Simulation summary

| Formula | Symmetry | Method | Result | expt. |
|---|---|---|---|---|
| RuZr2Si2 | Immm | PBEsol+DMFT | Sommerfeld constant 6.720 mJ/(mol K²) | - |
| IOF3 | P2_12_12_1 | r2SCAN+rVV10 | S_vib(50 K) 18.5 J/(mol K); S_vib(100 K) 47.5 J/(mol K); S_vib(200 K) 96.5 J/(mol K); S_vib(298 K) 134.0 J/(mol K); S_vib(600 K) 211.5 J/(mol K); S_vib(1000 K) 273.0 J/(mol K) | - |
| CoFeZr6 | Amm2 | DFT-r2SCAN | distance to the convex hull 52 meV atom⁻¹; E_coh 5.51 eV/atom; density of states at the Fermi energy 0.84 per eV per atom; bare linear specific-heat coefficient γ_b 15.84 mJ/(mol K²); density 6.86 g cm⁻³ | - |
| MnSrSbO6 | P312 | r2SCAN+U | S_vib(50 K) 17.1 J/(mol K); S_vib(100 K) 54.0 J/(mol K); S_vib(200 K) 126.0 J/(mol K); S_vib(298 K) 188.1 J/(mol K); S_vib(600 K) 324.0 J/(mol K); S_vib(1000 K) 433.8 J/(mol K) | - |
| NaPuTe2 | R-3m | r2SCAN+rVV10 | distance to the convex hull 0.0 meV atom⁻¹; E_coh 3.83 eV/atom; density of states at the Fermi energy 0.06 per eV per atom; bare linear specific-heat coefficient γ_b 0.60 mJ/(mol K²); density 6.68 g cm⁻³; ΔE_f with SOC -1.341 eV/atom | - |
| Ni13Y3B2 | P6/mmm | DFT-r2SCAN | distance to the convex hull 2 meV atom⁻¹; E_coh 5.14 eV/atom; density of states at the Fermi energy 0.51 per eV per atom; bare linear specific-heat coefficient γ_b 21.8 mJ/(mol K²); density 7.74 g cm⁻³ | - |
| AlSc3 | P6_3/mmc | DFT-r2SCAN | distance to the convex hull 18 meV atom⁻¹; E_coh 4.20 eV/atom; density of states at the Fermi energy 0.88 per eV per atom; bare linear specific-heat coefficient γ_b 8.36 mJ/(mol K²); density 3.07 g cm⁻³ | - |
| Co2ScB2C | I4/mmm | DFT-r2SCAN | distance to the convex hull 52 meV atom⁻¹; E_coh 6.00 eV/atom; density of states at the Fermi energy 0.34 per eV per atom; bare linear specific-heat coefficient γ_b 4.86 mJ/(mol K²); density 5.46 g cm⁻³ | - |
| cadmoselite (CdSe) | - | DFT-r2SCAN | coefficient of linear expansion at 300 K averaged over the three principal axes 3.824 ×10⁻⁶ K⁻¹; Grüneisen parameter at 300 K 0.428; C_P(T = 300 K) 48.24 J/(mol K); entropy at 298.15 K 86.66 J/(mol K) | linear thermal expansion coefficient 3.8 10⁻⁶/K (300 K), heat capacity 49.43 J/(mol K) (α, 298 K), standard entropy 86.5 J/(mol K) (wurtzite (α), 298.15 K) |
| Al3Ta2TiHf | P-6m2 | r2SCAN, quasi-harmonic to first order, at constant pressure, with the electrons' part, if any | heat capacity at constant pressure at 300 K (r2SCAN) 163.1 J/(mol K) | - |
| CuBiBaSe3 | P2_1/m | r2SCAN+rVV10 | C_V at 50 K 76.8 J/(mol K); C_V at 100 K 121.8 J/(mol K); C_V at 200 K 141.6 J/(mol K); C_V at 298 K 145.8 J/(mol K); C_V at 600 K 148.8 J/(mol K); C_V at 1000 K 149.4 J/(mol K) | - |
| TiBiSbO6 | P-31c | DFT-r2SCAN | C_V at 50 K 33.3 J/(mol K); C_V at 100 K 72.0 J/(mol K); C_V at 200 K 135.0 J/(mol K); C_V at 298 K 171.9 J/(mol K); C_V at 600 K 207.9 J/(mol K); C_V at 1000 K 218.7 J/(mol K) | - |
| AgPtCl6 | C2/c | r2SCAN+rVV10 | distance to the convex hull 0.0 meV atom⁻¹; E_coh 2.79 eV/atom; density of states at the Fermi energy 0.22 per eV per atom; bare linear specific-heat coefficient γ_b 4.08 mJ/(mol K²); density 4.47 g cm⁻³; ΔE_f with SOC -0.651 eV/atom | - |
| kieserite-type ZnSeO4·H2O | - | DFT-r2SCAN | C_V at 50 K 26.1 J/(mol K); C_V at 100 K 63.9 J/(mol K); C_V at 200 K 111.6 J/(mol K); C_V at 298 K 140.4 J/(mol K); C_V at 600 K 180.9 J/(mol K); C_V at 1000 K 199.8 J/(mol K) | - |
| 3R-CaSi2 | - | DFT-r2SCAN | C_V at 50 K 9.6 J/(mol K); C_V at 100 K 32.4 J/(mol K); C_V at 200 K 56.7 J/(mol K); C_V at 298 K 65.4 J/(mol K); C_V at 600 K 72.3 J/(mol K); C_V at 1000 K 73.8 J/(mol K) | - |
| Cd2HgS2Se | I-4m2 | DFT-PBEsol | lowest zone-centre optic mode frequency (negative when imaginary) 32.59 cm^-1; coefficient of linear expansion at 300 K averaged over the three principal axes 3.569 ×10⁻⁶ K⁻¹; Grüneisen parameter at 300 K 0.413; C_P(T = 300 K) 141.60 J/(mol K); entropy at 298.15 K 246.18 J/(mol K) | - |